Calculated properties

monoclinic LiInSi2O6 (C2/c, #15) by r²SCAN with the gap of HSE06, with independent particles → imaginary refractive index k of the film at 633 nm 0.00, refractive index n of the film at 633 nm 1.68